Calculated properties

At the r2SCAN+rVV10 with HSE06 band edges level, Sb vacancy in Cs3Al2Sb3 (space group P21/m) (site 2e at 0.68 0.25 0.27, in the growth that favours it most) (remark: further charges may be stable) shows a formation energy with Fermi level in mid gap of 0.97 eV. At the r²SCAN level, amorphous W51Hf39Ni10 (remark: a learned potential made the glass; some cells are partly ordered) shows a harmonic heat capacity (500 K) of 0.145 J/(g K) and a harmonic heat capacity (600 K) of 0.146 J/(g K). According to GGA-PBEsol, AgZn2InO4 (space group I-42m, no. 121) (uniaxially strained by -3% along [110]) has a lowest optical phonon at the zone centre (negative if imaginary) of 32.15 cm⁻¹. According to r²SCAN, La2Au7Al3 (space group P2/m, no. 10) has an elastic constant (C11) of 150 GPa, an elastic constant (C12) of 92.9 GPa, an elastic constant (C13) of 79.9 GPa, an elastic constant (C22) of 182 GPa, an elastic constant (C23) of 86.7 GPa and an elastic constant (C33) of 174 GPa. According to r2SCAN + spin-orbit coupling, holes in Cu2CdSiS4 (space group Pmn21, no. 31) has a Seebeck coefficient at 900 K (doping 1e+18 per cm³) of 758 μV/K, a Seebeck coefficient at 900 K (doping 1e+19 per cm³) of 561 μV/K, a Seebeck coefficient at 900 K (doping 1e+20 per cm³) of 366 μV/K and a Seebeck coefficient at 900 K (doping 1e+21 per cm³) of 188 μV/K. According to PET-OMat-S (machine-learned potential), MnPdCo5Ni (space group Amm2) has a bulk modulus of 135 GPa. At the r²SCAN level, Y4ScS4 (space group I4/m, no. 87) shows an interband ε2 (0.5 eV) of 39, an interband ε2 (0.75 eV) of 36, an interband ε2 (1 eV) of 34, an interband ε2 (1.25 eV) of 27, an interband ε2 (1.5 eV) of 20 and an interband ε2 (2 eV) of 7.2. According to r2SCAN+rVV10, C2H2N4O3 (space group P21/c) has an electron mass (along b) of 3.3 m_e, an electron mass (at 4° from a) of 10 m_e and an electron mass (at 4° from the normal to the ab plane) of 27 m_e. According to HSE, C8H18Cl2N6O4Pt (space group P-1, no. 2) has a theoretical least direct gap of 4.62 eV, a theoretical band gap with spin-orbit coupling of 4.44 eV and a theoretical least direct gap with spin-orbit coupling of 4.51 eV. According to mBJ, monoclinic silver antimony sulfide (space group C2/c, no. 15) (C2/c starting geometry) has a theoretical smallest direct gap of 1.922 eV. When AgSbS2 (C2/c) is measured, the band gap is 1.7 eV (miargyrite). According to PET-OMat-S (machine-learned potential), MnIrPt6 (space group I4/mmm, no. 139) (under biaxial strain of -1.2% in the (001) plane) has a volume of 15.2 Å³ per atom. At the r²SCAN level, KYHP3O10 (space group P-1, no. 2) shows a nearest neighbours (H–O) of 1.02 Å, a nearest neighbours (P–O) of 1.49 Å, a nearest neighbours (Y–O) of 2.29 Å and a nearest neighbours (K–O) of 2.69 Å. At the LAK level, CaBe2P2 (space group P-3m1) shows a density of 2.47 g/cm³ and an energy above competing phases of -115 meV/atom. According to r2SCAN+rVV10, BaY2ZnO5 (space group Pnma, no. 62) has a net magnetic moment of 0.00 μB per atom. At the GGA-PBEsol level, LaPt3B (space group P4mm, no. 99) shows a volume of 16.4 Å³ per atom. At the r2SCAN+rVV10 level, CmBr2 (space group P63/mmc) shows an electrons per atom (filled shells, Cm 6d) of 2.1, an electrons per atom (filled shells, Cm 5f) of 7.1, a band centre from the valence band top (filled shells, Cm 5f) of -4.45 eV, an electrons per atom (filled shells, Br 4p) of 5.2 and a band centre from the valence band top (filled shells, Br 4p) of -4.78 eV. At the r²SCAN level, the (100) surface of CaPdBN (space group P4/nmm) (13.1 Å film) shows a surface energy of 1.34 J/m². According to r²SCAN, La4N2S3 (space group Pnnm, no. 58) (at T = 300 K) has a cubic forces at classical thermal displacements percent of harmonic of 14, a four phonon percent of heat carrying phonons scattering of 6 and a tunnelling percent of conductivity of 6. At the r²SCAN level, Fe4RhPt (space group F-43m, no. 216) shows a formation energy of -0.09 eV per atom. According to r²SCAN, K2Au2HfTe4 (space group C222, no. 21) has a formation energy of -0.76 eV per atom. At the GGA-PBEsol level, MgNi2AuN (space group P4/mmm, no. 123) shows a lowest optical phonon at the zone centre (negative if imaginary) of 106.7 cm⁻¹, a resistivity from phonons at 300 K (in the basal plane) of 33.82 μΩ cm, a resistivity from phonons at 300 K (along c) of 27.79 μΩ cm, an electron-phonon coupling constant λ of 0.417 and an electrons' mean free path at 300 K of 4.339 nm. According to r²SCAN, Ti2Ni4Cu3 (space group P-3m1, no. 164) has an absorption of a small sphere in water (400 to 700 nm) of 11 μm²/μm³ and an absorption of a small sphere in water (700 to 1350 nm) of 4.8 μm²/μm³. At the BEEF-vdW level, PbSnSe2 (space group P4/mmm) (-1.6% biaxial strain in the (001) plane) shows a volume of 29.1 Å³ per atom. According to r²SCAN, Sc2HfRh3Ge3 (space group Amm2, no. 38) has an elastic constant (C11) of 243 GPa, an elastic constant (C12) of 123 GPa, an elastic constant (C13) of 131 GPa, an elastic constant (C22) of 275 GPa, an elastic constant (C23) of 105 GPa and an elastic constant (C33) of 264 GPa. According to r²SCAN, the (10-11) PdAuIn2 surface (space group P-3m1, no. 164) (a half layer of Pd termination above In) has a surface energy of 0.92 J/m². At the r²SCAN level, Ba3La3Ti4NbO18 (space group R3m, no. 160) shows a nearest neighbours (Ti–O) of 1.83 Å, a nearest neighbours (Nb–O) of 1.87 Å, a nearest neighbours (La–O) of 2.43 Å and a nearest neighbours (Ba–O) of 2.72 Å. According to r²SCAN, mawsonite Cu6Fe2SnS8 has a rms displacement along one axis at 0 K (Cu) of 0.052 Å, a rms displacement along one axis at 0 K (Fe) of 0.044 Å, a rms displacement along one axis at 0 K (Sn) of 0.038 Å and a rms displacement along one axis at 0 K (S) of 0.050 Å. At the r2SCAN with HSE06 band edges level, a hydrogen interstitial in Ca5(BO3)3F (space group Cm, no. 8) (growth conditions giving the lowest defect formation energy) shows a formation energy with Fermi level in mid gap of 1.54 eV. According to r2SCAN+rVV10, RbNI (space group P21/c, no. 14) has a formation energy of -1.11 eV per atom. According to r2SCAN+U, CrTaMoO6 (space group C2/c) has a field gradient Vzz (Cr) of -0.33 ×10²¹ V/m², a field gradient's asymmetry (Cr) of 0.06, a quadrupole coupling size (Cr) of 1.20 MHz, a highest NQR line (Cr) of 0.598 MHz, a field gradient Vzz (Ta) of 11.1 ×10²¹ V/m² and a field gradient's asymmetry (Ta) of 0.35. At the r2SCAN+U+rVV10 level, RbCrSnCl6 (space group P312, no. 149) shows an electron density of states mass of 11 m_e, an effective density of conduction states at 300 K of 8.8e+20 per cm³, a distance to the next conduction band of its spin of 0.01 eV, a hole mass of 42 m_e, a hole density of states mass of 16 m_e and an effective density of valence states at 300 K of 1.6e+21 per cm³. At the r2SCAN with HSE06 band edges level, the oxygen self-interstitial in schafarzikite-type zinc antimonite (growth conditions giving the lowest defect formation energy) (remark: further charges may be stable) shows a formation energy with Fermi level in mid gap of 1.88 eV.